At the DFT-r2SCAN level, In15GaSn4 (P4/mmm) shows a states at the Fermi level per eV per atom of its element (In 5s) of 0.12, a states at the Fermi level per eV per atom of its element (In 5p) of 0.22, a states at the Fermi level per eV per atom of its element (Ga 4s) of 0.091, a states at the Fermi level per eV per atom of its element (Ga 4p) of 0.27, a states at the Fermi level per eV per atom of its element (Sn 5s) of 0.073 and a states at the Fermi level per eV per atom of its element (Sn 5p) of 0.39. According to DFT-r2SCAN, Zr2Ir4Zn3 (C2/m, no. 12) has a states at the Fermi level per eV per atom of its element (Zr 4d) of 0.44, a states at the Fermi level per eV per atom of its element (Ir 5d) of 0.41 and a states at the Fermi level per eV per atom of its element (Zn 3d) of 0.011. According to DFT-r2SCAN, La2Fe2P2N (C2/m, no. 12) has a states at the Fermi level per eV per atom of its element (La 5d) of 0.48, a states at the Fermi level per eV per atom of its element (La 4f) of 0.093, a states at the Fermi level per eV per atom of its element (Fe 3d) of 0.77, a states at the Fermi level per eV per atom of its element (P 3p) of 0.12 and a states at the Fermi level per eV per atom of its element (N 2p) of 0.084. At the DFT-r2SCAN level, Y2Al3Ge (Pmm2, no. 25) shows a states at the Fermi level per eV per atom of its element (Y 4d) of 0.62, a states at the Fermi level per eV per atom of its element (Al 3p) of 0.21, a states at the Fermi level per eV per atom of its element (Ge 4s) of 0.012 and a states at the Fermi level per eV per atom of its element (Ge 4p) of 0.11. According to DFT-r2SCAN, La2CoGaC (P4/mmm) has a states at the Fermi level per eV per atom of its element (La 5d) of 0.42, a states at the Fermi level per eV per atom of its element (La 4f) of 0.077, a states at the Fermi level per eV per atom of its element (Co 3d) of 0.42, a states at the Fermi level per eV per atom of its element (Ga 4s) of 0.036, a states at the Fermi level per eV per atom of its element (Ga 4p) of 0.50 and a states at the Fermi level per eV per atom of its element (C 2p) of 0.11. According to DFT-r2SCAN, VCoB (Pmma, no. 51) has a states at the Fermi level per eV per atom of its element (V 3d) of 0.77, a states at the Fermi level per eV per atom of its element (Co 3d) of 0.33 and a states at the Fermi level per eV per atom of its element (B 2p) of 0.087. According to DFT-r2SCAN, MnPd9Al2 (P4/mmm, no. 123) has a states at the Fermi level per eV per atom of its element (Mn 3d) of 0.29, a states at the Fermi level per eV per atom of its element (Pd 4d) of 0.81 and a states at the Fermi level per eV per atom of its element (Al 3p) of 0.14. According to DFT-r2SCAN, NbVW2 (Immm) has a states at the Fermi level per eV per atom of its element (Nb 4d) of 0.65, a states at the Fermi level per eV per atom of its element (V 3d) of 1.13 and a states at the Fermi level per eV per atom of its element (W 5d) of 0.44.